At the r²SCAN level, amorphous tantalum barium oxide (Ba/(Ta+Ba) = 0.16) (remark: a learned potential made the glass) shows a static dielectric constant of 18.153.

According to r²SCAN, CaAu3Sb2 [#71] has an absorption of a small sphere in water (400 to 700 nm) of 16 μm²/μm³ and an absorption of a small sphere in water (700 to 1350 nm) of 3.6 μm²/μm³.

At the r²SCAN+U level, Ca2MnWO6 [P21/c] shows a volume of 12 Å³ per atom.

According to HSE, Ti3Ni2AgAl15 [#8] has a calculated band gap of 0.0 eV.